First-principles data

Task: estimate the DFT (r2SCAN) result for YScIn₂N₄ in No. 99 (-1% strain applied along the [001] axis).
Answer: calculated minimum direct band gap 1.083 eV

Task: estimate the r2SCAN+rVV10 result for Ba₂ZnSb in No. 38.
Answer: stiffness matrix element C44 13.1 GPa, stiffness matrix element C55 14.1 GPa and stiffness matrix element C66 30.6 GPa

Task: estimate the DFT (r2SCAN) result for BeSiN2 in P-4m2.
Answer: density 3.27 g/cc, decomposition energy ΔE_d (compound minus competing phases) 9 meV/atom and E_coh 5.90 eV atom⁻¹
When BeSiN2 (wurtzite, P63mc) is measured, the density is 3.24 g/cm³ (X-ray density).

Task: estimate the r2SCAN+rVV10 result for Ir₂AsO₅ in No. 14.
Answer: net spin moment 0.0 μ_B/atom

Q: What does r2SCAN+rVV10 give for PdIBr in P21/c?
A: The mean Bader effective charge Q_B of Pd is 0.30 e, the mean Bader effective charge Q_B of I is 0.02 e and the mean Bader effective charge Q_B of Br is -0.32 e.

Task: estimate the DFT (r2SCAN) result for Ta2V3W in R-3m.
Answer: unit cell dimension a 5.074 Å, lattice constant c 12.51 Å, density 12.48 g/cc, mean nearest-neighbour distance 2.685 Å, minimum distance from Ta to its nearest neighbors 2.976 Å and distance from tantalum to the furthest atom in its first coordination sphere 3.115 Å

Q: What does HSE06+SOC give for conduction-band electrons in ScHCl in No. 166?
A: The maximum S²σ/τ at 300 K is 4.7 ×10¹⁰ W/(m K² s), the maximum S²σ/τ at 600 K is 12 ×10¹⁰ W/(m K² s) and the maximum S²σ/τ at 900 K is 17 ×10¹⁰ W/(m K² s).

Task: estimate the hybrid DFT (HSE06) result for N2H9InP2O8 in Fdd2.
Answer: calculated energy gap 6.0 eV

Task: estimate the rVV10 result for C₇H₈N₄Te in No. 4 (remark: doubtful: the cell isn't fully relaxed).
Answer: volume 11 Å3/atom

Q: What does r2SCAN+rVV10 give for BaAu₂SnSeS₃ in No. 1?
A: The stiffness matrix element C44 is 15.5 GPa, the stiffness matrix element C55 is 17.5 GPa, the stiffness matrix element C66 is 8.7 GPa, the stiffness matrix element C14 is -0.7 GPa, the stiffness matrix element C15 is -7.1 GPa and the stiffness matrix element C16 is -2.1 GPa.

Q: What does r2SCAN+SOC give for SrNi₃ in No. 166?
A: The spin magnetisation is 0.15 T.

Task: estimate the r2SCAN+U result for SrCoAs2O7 in P21/c (at 300 K).
Answer: frequency at which the normalised accumulated lattice thermal conductivity for 100 nm crystallites reaches 50% 53 cm^-1 and frequency at which the normalised accumulated lattice thermal conductivity for 100 nm crystallites reaches 90% 156 cm^-1